Calculated properties

1. Y-Sc-Cu compound YScCu$_{2}$ in P4/mmm, no. 123: r2SCAN states at the Fermi level per eV per atom of its element (Y 4d) 0.73, states at the Fermi level per eV per atom of its element (Sc 3d) 0.81, states at the Fermi level per eV per atom of its element (Cu 3d) 0.090
2. La-Ir-Zn compound La$_{2}$IrZn$_{2}$ in C2/m, no. 12: r2SCAN states at the Fermi level per eV per atom of its element (La 5d) 0.96, states at the Fermi level per eV per atom of its element (La 4f) 0.10, states at the Fermi level per eV per atom of its element (Ir 5d) 0.25, states at the Fermi level per eV per atom of its element (Zn 3d) 0.010